Computed values

Calculations on NaAgCdPbO4 (I-4) with optB86b-vdW yield a volume of the unit cell of 273.1 Å³ and a number of formula units Z of 2.

With DFT-r2SCAN, we obtain for monoclinic Hf4Cd2O (C2/m) a volume of the unit cell (Z = 2) of 261.7 Å³.

With CHGNet 0.3.0 (machine-learned potential), we obtain for Pt2CoRu5Al8 (I4/mmm) a volume of the unit cell of 434.4 Å³, a number of atoms in the cell of 32 and a volume per atom of 13.57 Å³.

With DFT-r2SCAN, we obtain for Rh (Fm-3m) a volume of the unit cell of 55.06 Å³ and a number of atoms in the cell of 4.

With DFT-r2SCAN, we obtain for monoclinic Ba2YTaO6 (C2/m) a volume of the unit cell of 302.2 Å³ and a number of atoms in the cell of 20.

With DFT-PBEsol, we obtain for tetragonal W5Ta4 (I4/mmm) a volume of the unit cell (Z = 2) of 295.9 Å³.

Calculations on rhombohedral AlGaO3 (R-3) with DFT-PBEsol yield a volume of the unit cell (hexagonal axes) of 274.2 Å³ and a number of atoms in the cell of 30.

With r2SCAN-L, we obtain for ZrNbN2 (C2/m) a volume of the unit cell (8 atoms) of 91.50 Å³ and a volume per atom of 11.44 Å³.

Calculations on cubic TiRhAs (F-43m) with DFT (LDA) yield a volume of the unit cell of 193.9 Å³ and a number of formula units Z of 4.

With r2SCAN+rVV10, we obtain for orthorhombic Mg2InHf3Ir6 (Immm) a volume of the unit cell (24 atoms) of 388.0 Å³ and a volume per atom of 16.17 Å³.

With DFT-r2SCAN, we obtain for trigonal Li2LaAs2 (P-3m1) a volume of the unit cell of 116.2 Å³ and a number of atoms in the cell of 5.

Calculations on orthorhombic WV3C4 (Amm2) with PET-OMAD-S (machine-learned potential) yield a volume of the unit cell (16 atoms) of 184.3 Å³.